DFT results

At the r2SCAN+rVV10 level, Cl2CuO2Pb2 (I4/mmm) shows a magnetic moment of 0.00 μB/formula unit.
At the r²SCAN level, LiCaPb (P-6m2) shows a total magnetic moment of 0.00 μB per formula unit.
According to PBEsol, CsGaO2 (P212121) has a total magnetic moment per formula unit of 0.00 μB.
According to r²SCAN, MnSbSe (P21/c) has a total spin moment per formula unit of 4.00 μB.
According to optB86b-vdW, NOCl (P21/m) has a magnetic moment of 0.00 μB per formula unit.
According to r²SCAN, Hg2PbPd2Te (Cmcm) has a total spin moment of 0.00 μB per formula unit.
According to r²SCAN, CoGaSn (F-43m) has a total spin moment per formula unit of 0.00 μB.
According to PBE+U, Au7Gd3Pt4 (Pnnm) (remark: another spin order may be lower) has a magnetic moment of 21.55 μB per formula unit.
According to r2SCAN+U, Fe2Mg7O9 (C2/m) has a magnetic moment of 0.00 μB/formula unit.
At the r²SCAN level, BaCdPt (Pnma) shows a total magnetic moment per formula unit of 0.00 μB.
According to r2SCAN+rVV10, CCa3Os (Pmmm) has a net magnetic moment of 0.00 μB/formula unit.
At the HSE12s level, Cl6CsFeMn (P-31c) (remark: not the ground state) shows a total spin moment of 10.00 μB per formula unit.
At the rSCAN level, AlNiO3 (R3c) (remark: another spin order may be lower) shows a total magnetic moment of 1.0 μB/formula unit.
According to r²SCAN, AgCaMgSr (F-43m) has a net magnetic moment per f.u. of 0.00 μB.
According to TM, Co3Fe3Pd2 (P4mm) (remark: another spin order may be lower) has a net moment of 14.24 μB/formula unit.
At the r²SCAN level, Al3MgPd4 (Im-3m) shows a total spin moment of 0.00 μB per formula unit.
According to r²SCAN, CrNbRuV (P4mm) has a net magnetic moment of 0.05 μB per formula unit.
According to r2SCAN+rVV10, Cs2Rb2PdTe2Cl2 (Cmmm) has a total magnetic moment of 0.00 μB per formula unit.
According to r2SCAN+U+rVV10, Cl6CrKTl2 (P21/c) has a magnetic moment per formula unit of 3.0 μB.
At the HSE06 level, AuCo2Ni5 (I4/mmm) (remark: another spin order may be lower) shows a magnetic moment per formula unit of 8.40 μB.
At the PBEsol level, Ba2HfO6Po (C2/m) shows a net moment of 0.00 μB/formula unit.
At the LDA level, Ge2Ir3Te (P21/c) shows a magnetic moment of 0.00 μB per formula unit.
According to r2SCAN+rVV10, AuFeLa3 (C2/m) (remark: other calculations of this phase find no net moment) has a total magnetic moment per formula unit of 2.32 μB.
According to SCAN, As3SrZr2 (P-3m1) has a magnetic moment per formula unit of 0.00 μB.
According to HSE06+D3, HgK2Se4Sn (I-42m) has a magnetic moment per formula unit of 0.00 μB.
According to PBEsol, Cs4Cu2O3 (Imm2) has a total magnetic moment of 0.00 μB per formula unit.
At the HSE06 level, K4NiP2 (R-3m) (remark: not the ground state) shows a magnetic moment per formula unit of 2.00 μB.
At the r²SCAN level, Cr2O6Re (P42/mnm) shows a magnetic moment of 7.00 μB/formula unit.
According to r2SCAN+rVV10, MgCdHfTe4 (I-4) has a magnetic moment of 0.00 μB per formula unit.
According to r²SCAN, Pd3Ge (I-4) has a magnetic moment of 0.00 μB per formula unit.
At the PBEsol level, Hg2Mg3Sn (Pmma) shows a net magnetic moment per f.u. of 0.00 μB.
At the r2SCAN+U level, CuNi2CrO6 (P21/m) shows a magnetic moment of 0.5 μB per formula unit.